Simulation summary

Formula & Theory & Minimum direct band gap (evGW0) [eV] \\
\hline
triclinic CaSi$_{2}$O$_{5}$ & evGW0 from r2SCAN & 8.91 \\